First-principles data

cubic strontium chloride (111) on top of rhombohedral scandium chloride (0001) | r2SCAN+rVV10 with HSE06 band edges | valence band offset (SrCl2 relative to ScCl3): 0.653 eV | conduction band offset (SrCl2 relative to ScCl3): 2.15 eV
InxAl1−xAs (x = 0.6875)/In0.4375Al0.5625As0.375P0.625 interface grown on AlP0.4375Sb0.5625(001) | HSE06 + spin-orbit coupling | valence band offset (In0.6875Al0.3125As relative to In0.4375Al0.5625As0.375P0.625): 0.367 eV | theoretical bandgap of In0.6875Al0.3125As: 1.011 eV | theoretical bandgap of In0.4375Al0.5625As0.375P0.625: 1.791 eV